First-principles data

## Ga2AlSb3 (#119)
DFT-PBEsol results
remark: without LO-TO splitting
top optical phonon: 327 cm⁻¹

## alpha-titanium, under 6 GPa pressure
DFT-r2SCAN results
remark: without LO-TO splitting
top optical phonon: 199 cm⁻¹

## B3PAsSb (#44)
PET-OMAD-S (machine-learned potential) results
remark: without LO-TO splitting
top optical phonon: 711 cm⁻¹

## zinc chromate(VI) (ZnCrO4) (#63)
r²SCAN+rVV10 results
remark: without LO-TO splitting
top optical phonon: 985 cm⁻¹

## rock-salt tantalum monocarbide (#225), (001)-plane biaxial strain: +1.6%, cell clamped out of plane
DFT-PBEsol results
remark: without LO-TO splitting
top optical phonon: 565 cm⁻¹

## rhombohedral YOF (R-3m), at 2.5 GPa
DFT-PBEsol results
remark: without LO-TO splitting
top optical phonon: 493 cm⁻¹

## Hg2ZnTe3 (#119)
PET-OMAD-S (machine-learned potential) results
remark: without LO-TO splitting
top optical phonon: 172 cm⁻¹

## magnesium carbodiimide (MgCN2) (#166)
DFT (LDA) results
remark: without LO-TO splitting
top optical phonon: 2184 cm⁻¹